Calculated properties

Cu2CoSnS4 (space group C2, no. 5) by DFT-PBEsol → unit cell volume (Z = 2) 301.0 Å³
CdZnTeSe (space group Pmm2, no. 25) by DFT-PBE → unit cell volume 118.3 Å³, number of formula units Z 1
Fe4Co (space group I4/m, no. 87) by PET-OMat-S (machine-learned potential) → unit cell volume (10 atoms) 115.4 Å³, volume per atom 11.54 Å³
LuAlSi2 (space group P-3m1, no. 164) by DFT-r2SCAN → unit cell volume (8 atoms) 149.4 Å³, volume per atom 18.67 Å³
GaN (space group P42/mnm, no. 136) by DFT-r2SCAN → unit cell volume 95.12 Å³, number of atoms in the cell 8, volume per atom 11.89 Å³
Rb2GeClIBr2 (space group Immm) by vdW-DF2 → unit cell volume 572.1 Å³, number of atoms in the cell 14
C16H6CuN8 (space group P-1, no. 2) by r2SCAN+rVV10 → unit cell volume (62 atoms) 750.2 Å³
KTlAgBr5 (space group C2/c) by r2SCAN+rVV10 → unit cell volume (Z = 4) 1080 Å³
TaAu3 (space group P4/mmm, no. 123) by SCAN → unit cell volume (Z = 1) 67.93 Å³
TiRu2Al5 (space group Cm, no. 8) by DFT-PBEsol → unit cell volume 237.5 Å³, number of formula units Z 2
TiHfO4 (space group F-43m, no. 216) by DFT (LDA) → unit cell volume (24 atoms) 631.4 Å³, volume per atom 26.31 Å³
CsK (space group P-6m2) by DFT-PBE → unit cell volume (2 atoms) 188.5 Å³